DFT results

Calculations on K2AuH5 in I4mm with r2SCAN meta-GGA yield a shortest Au–H distance of 1.64 Å and a shortest K–H distance of 2.84 Å.

With r2SCAN meta-GGA, we obtain for MgPd₄GaAl₂ in R3̄m, #166 a shortest Pd–Ga distance of 2.58 Å, a shortest Pd–Al distance of 2.63 Å and a shortest Mg–Pd distance of 2.69 Å.

With r²SCAN+rVV10, we obtain for C₈H₇BF₄O₂Si in P1̄, #2 a shortest H–O distance of 0.98 Å, a shortest H–C distance of 1.09 Å, a shortest C–F distance of 1.33 Å, a shortest B–O distance of 1.34 Å, a shortest C–C bond length of 1.38 Å and a shortest Si–O distance of 1.69 Å.

Calculations on La2RhCuGe4 in Amm2 with r2SCAN meta-GGA yield a shortest Cu–Ge distance of 2.38 Å, a shortest Rh–Ge distance of 2.43 Å and a shortest La–Ge distance of 3.20 Å.

Calculations on BiMoS in C2/m with r²SCAN+rVV10 yield a shortest Mo–S distance of 2.35 Å and a shortest Bi–Mo distance of 2.96 Å.

With r2SCAN meta-GGA, we obtain for Ca8PdPt2 in Cm a shortest Ca–Pt distance of 2.87 Å and a shortest Ca–Pd distance of 3.02 Å.

With r2SCAN meta-GGA, we obtain for Sr₂TiRuO₆ in I4/m, #87 a shortest Ti–O distance of 1.95 Å, a shortest Ru–O distance of 1.97 Å and a shortest Sr–O distance of 2.67 Å.

Calculations on ZrCu₄Ag in F4̄3m, #216 with r2SCAN meta-GGA yield a shortest Cu–Cu bond length of 2.44 Å, a shortest Cu–Ag distance of 2.87 Å and a shortest Zr–Cu distance of 2.88 Å.

Calculations on GeI3Cl in Pmn21 with r²SCAN+rVV10 yield a shortest Ge–Cl distance of 2.15 Å and a shortest Ge–I distance of 2.51 Å.

With r²SCAN+rVV10, we obtain for Rb₂TlCaCl₅ in P4/mmm, #123 a shortest Ca–Cl distance of 2.58 Å, a shortest Tl–Cl distance of 3.03 Å and a shortest Rb–Cl distance of 3.27 Å.

With r²SCAN+rVV10, we obtain for Ne in Fm3̄m, #225 a shortest Ne–Ne bond length of 2.85 Å.

Calculations on CsAcGeS₄ in P2₁/m, #11 with r²SCAN+rVV10 yield a shortest Ge–S distance of 2.18 Å, a shortest Ac–S distance of 3.00 Å and a shortest Cs–S distance of 3.56 Å.

Calculations on Ag₂Au₄In in I4/mmm, #139 with r2SCAN meta-GGA yield a shortest Ag–Ag bond length of 2.82 Å, a shortest Ag–Au distance of 2.85 Å and a shortest Au–In distance of 2.86 Å.

Calculations on BaCoRuAs2 in I-4m2 with r2SCAN meta-GGA yield a shortest Co–As distance of 2.37 Å, a shortest Ru–As distance of 2.37 Å and a shortest Ba–As distance of 3.42 Å.

Calculations on Nd5Si3C in P63/mcm with r2SCAN meta-GGA yield a shortest Nd–C distance of 2.59 Å and a shortest Nd–Si distance of 3.14 Å.

Calculations on BaLuCuFeO5 in P4mm with r²SCAN+U yield a shortest Fe–O distance of 1.85 Å, a shortest Cu–O distance of 1.93 Å, a shortest Lu–O distance of 2.34 Å and a shortest Ba–O distance of 2.75 Å.

Calculations on (NH₄)₂Mg₃(HPO₄)₄·8H₂O in P1̄, #2 with r²SCAN+rVV10 yield a shortest H–O distance of 0.98 Å, a shortest N–H distance of 1.03 Å, a shortest P–O distance of 1.50 Å and a shortest Mg–O distance of 1.98 Å.

Calculations on KSnF₃ in P1̄, #2 with r2SCAN meta-GGA yield a shortest Sn–F distance of 2.02 Å and a shortest K–F distance of 2.59 Å.

Calculations on BaIr in P6₃/mmc, #194 with r2SCAN meta-GGA yield a shortest Ir–Ir bond length of 2.43 Å and a shortest Ba–Ir distance of 3.33 Å.

With r2SCAN meta-GGA, we obtain for CuPtO₂ in Pmmm, #47 a shortest Cu–O distance of 1.96 Å and a shortest Pt–O distance of 2.03 Å.

With r²SCAN+U, we obtain for Li₄TaVO₆ in C2, #5 a shortest Ta–O distance of 1.96 Å, a shortest V–O distance of 1.98 Å and a shortest Li–O distance of 2.09 Å.

Calculations on Ni₄Rh₂Zn in C2/m, #12 with r2SCAN meta-GGA yield a shortest Ni–Rh distance of 2.52 Å and a shortest Ni–Zn distance of 2.57 Å.

Calculations on C₂₂H₂₄CuN₄O₄ in P1̄, #2 with r²SCAN+rVV10 yield a shortest N–H distance of 1.03 Å, a shortest H–C distance of 1.08 Å, a shortest C–O distance of 1.25 Å, a shortest N–C distance of 1.32 Å and a shortest N–Cu distance of 1.95 Å.

With r2SCAN meta-GGA, we obtain for CaLa₂Co₂ in Cmmm, #65 a shortest Co–Co bond length of 2.26 Å, a shortest La–Co distance of 2.98 Å and a shortest Ca–Co distance of 3.92 Å.

With r2SCAN meta-GGA, we obtain for Sr₂Rh₄AgSb₃ in P4̄m2, #115 a shortest Rh–Sb distance of 2.56 Å, a shortest Rh–Ag distance of 2.67 Å and a shortest Sr–Rh distance of 3.35 Å.

Calculations on MgThUO₆ in P3̄1c, #163 with r2SCAN meta-GGA yield a shortest U–O distance of 2.08 Å, a shortest Mg–O distance of 2.10 Å and a shortest Th–O distance of 2.35 Å.

With r²SCAN+U, we obtain for LaMnF5 in C2/c a shortest Mn–F distance of 2.06 Å and a shortest La–F distance of 2.28 Å.

Calculations on MnFeCo₂Ga₄ in C2/m, #12 with r2SCAN meta-GGA yield a shortest Co–Ga distance of 2.57 Å, a shortest Fe–Ga distance of 2.59 Å and a shortest Mn–Ga distance of 2.60 Å.

Calculations on BaHfS₃ in R3̄, #148 with r²SCAN+rVV10 yield a shortest Hf–S distance of 2.53 Å and a shortest Ba–S distance of 3.08 Å.

With r2SCAN meta-GGA, we obtain for cubic perovskite CsCaF3 in Pm-3m a shortest Ca–F distance of 2.26 Å and a shortest Cs–F distance of 3.19 Å.

With r²SCAN+rVV10, we obtain for InGa₂Cl₇ in Pna2₁, #33 a shortest Ga–Cl distance of 2.15 Å and a shortest In–Cl distance of 3.10 Å.

With r2SCAN meta-GGA, we obtain for SrTaRh₂ in P4/mmm, #123 a shortest Ta–Rh distance of 2.68 Å and a shortest Sr–Sr bond length of 3.20 Å.